PET-OMat, harmonic (on a structure that the potential relaxed and DFT didn't) gives Ba2CrTaO6 (Fm-3m) an edge ratio ν$_{high}$/ν$_{low}$ of the lowest-lying vibrational band gap predicted by an ML potential (1 for a gapless spectrum) of 1.05, a zero-point energy from a machine-learned potential of 56.8 meV per atom, a harmonic lattice entropy at 298 K from ML force field phonons of 223 J/(mol K) and a lattice specific heat C$_{v}$ at 298 K (harmonic phonons, ML potential) of 203 J/(mol K).
PBEsol predicts that SrCa3O4 (Pm-3m) has a mean linear thermal expansivity at 300 K of 13.11 ppm/°C, a Gruneisen gamma at 300 K of 1.733, a C$_{p}$ at 300 K of 176.40 J/(mol K) and a third-law entropy at 298.15 K of 182.16 J/(mol K).
r2SCAN, quasi-harmonic to first order, at constant pressure gives half-Heusler ZrIrSb a C$_{p}$(300 K) from r2SCAN of 71.7 J/(mol K).
PBEsol+DMFT at 600 K with a fixed double counting gives Ni$_{3}$V$_{2}$S$_{6}$ (P-31m, trigonal) (double counting: fixed, kelvin: 600) a magnetic-ion contribution to the states at the poorer edge of the DMFT gap (0 if there is no gap or a wide band sets it) of 0.0 % and an electronic heat capacity coefficient by DMFT of 36 mJ/(mol K²).
PET-OMAD-S (machine-learned potential) predicts that LiPtAl$_{2}$ (Fm-3m, cubic) has a lowest optical phonon frequency at Γ (imaginary shown as negative) of 191.5 1/cm, a mean linear thermal expansivity at 300 K of 12.33 ppm/°C, a Gruneisen gamma at 300 K of 1.714, a C$_{p}$ at 300 K of 88.08 J/(mol K) and a third-law entropy at 298.15 K of 101.84 J/(mol K).
PBEsol gives ZrPtSi (Pnma) a lowest optical phonon frequency at Γ (imaginary shown as negative) of 80.65 1/cm, a mean linear thermal expansivity at 300 K of 7.509 ppm/°C, a Gruneisen gamma at 300 K of 1.938, a C$_{p}$ at 300 K of 68.43 J/(mol K) and a third-law entropy at 298.15 K of 86.79 J/(mol K).
PBEsol, harmonic predicts that CrGe$_{2}$ (I4/mmm, tetragonal) (element: Ge) has an edge ratio ν$_{high}$/ν$_{low}$ of the lowest-frequency vibrational band gap calculated with PBEsol (1 if no gap opens) of 1, a PBEsol zero-point energy of 37.6 meV per atom, a PBEsol vibrational entropy S$_{vib}$ at 298 K of 83.4 J/(mol K), a constant-volume heat capacity at 298 K (PBEsol, harmonic approximation) of 68.7 J/(mol K), an average Ge vibrational frequency (PBEsol) of 185 1/cm and a single-axis r.m.s. vibration amplitude of germanium at 298 K calculated with the PBEsol functional of 0.066 Å.
PET-OMAD-S (machine-learned potential) gives InGa$_{2}$N$_{3}$ (P3m1, trigonal) a lowest optical phonon frequency at Γ (imaginary shown as negative) of 81.64 1/cm, a mean linear thermal expansivity at 300 K of 4.317 ppm/°C, a linear thermal expansivity normal to the c-axis at 300 K of 5.165 ppm/°C, a linear expansion coefficient α$_{∥c}$ at 300 K of 2.621 ppm/°C, a Gruneisen gamma at 300 K of 0.837 and a C$_{p}$ at 300 K of 112.26 J/(mol K).
PBEsol gives Lu$_{2}$VAsO$_{8}$ (I-4m2, tetragonal) a mean linear thermal expansivity at 300 K of 3.888 ppm/°C, a Gruneisen gamma at 300 K of 0.688, a C$_{p}$ at 300 K of 224.3 J/(mol K) and a third-law entropy at 298.15 K of 243.0 J/(mol K).
Measurements on Ru (P63/mmc) find a linear thermal expansion coefficient of 6.4 10⁻⁶/K (298 K), a heat capacity of 24.2 J/(mol K) (298 K) and a standard entropy of 28.535 J/(mol K) (298.15 K). PBEsol predicts that fcc ruthenium metal (Ru) has a mean linear thermal expansivity at 300 K of 7.571 ppm/°C, a Gruneisen gamma at 300 K of 2.595, a C$_{p}$ at 300 K of 24.67 J/(mol K) and a third-law entropy at 298.15 K of 31.10 J/(mol K).
PBEsol, quasi-harmonic to first order, at constant pressure predicts that LiTi$_{3}$N$_{4}$ (Cmmm, orthorhombic) has an isobaric heat capacity C$_{p}$ at 300 K (PBEsol) of 147.2 J/(mol K).
a learned potential, quasi-harmonic to first order, at constant pressure, on a structure that the potential relaxed and DFT didn't predicts that monoclinic lithium manganese dioxide (LiMnO2) (C2/m, monoclinic) has a MLIP-predicted specific heat at constant pressure at 300 K of 79.2 J/(mol K).
PET-OMAD-S (machine-learned potential) gives In$_{2}$NP (P3m1, trigonal) a third-law entropy at 298.15 K of 113.20 J/(mol K).
r2SCAN, quasi-harmonic to first order, at constant pressure gives LiCuIn2S4 (I-4) a C$_{p}$(300 K) from r2SCAN of 180.8 J/(mol K).
Experiment gives SnS (orthorhombic, Pnma) a standard entropy of 77 J/(mol K) (298 K). PET-MAD, harmonic, on a structure that the potential relaxed and DFT didn't gives SnS (P21/m) an edge ratio ν$_{high}$/ν$_{low}$ of the lowest-lying vibrational band gap predicted by an ML potential (1 for a gapless spectrum) of 1.08, a zero-point energy from a machine-learned potential of 26.3 meV per atom and a harmonic lattice entropy at 298 K from ML force field phonons of 79.8 J/(mol K).
PET-OMAD-S (machine-learned potential) gives In4P3As (P-43m) a lowest optical phonon frequency at Γ (imaginary shown as negative) of 59.97 1/cm, a mean linear thermal expansivity at 300 K of 4.638 ppm/°C, a Gruneisen gamma at 300 K of 0.592, a C$_{p}$ at 300 K of 183.76 J/(mol K) and a third-law entropy at 298.15 K of 270.64 J/(mol K).